First-principles data

NbWB2 in Amm2, no. 38; r2SCAN; mean atomic volume: 10.8 Å3/atom
Rb3YU2S6 in C2/m, no. 12; r2SCAN+rVV10; first-neighbor distance r(Y–S): 2.78 Å; first-neighbor distance r(U–S): 2.83 Å; first-neighbor distance r(Rb–S): 3.30 Å
Sr2Au4Ga3Si in P-4m2, no. 115; r2SCAN; Si 3p orbital occupancy per atom: 3.1; occupied Si 3p band centre relative to EF: -3.37 eV
Ti3Mn2Co in P4/mmm, no. 123; r2SCAN; bare conduction-electron plasma energy Ep: 4.24 eV; unscreened plasma energy (minimum over polarisation directions): 3.41 eV; lowest plasmon frequency: 10.55 eV; total solar absorptance of an opaque surface: 44 %; daylight transmittance of a 10 nm film: 18 %; width of the hyperbolic frequency range: 0.00 eV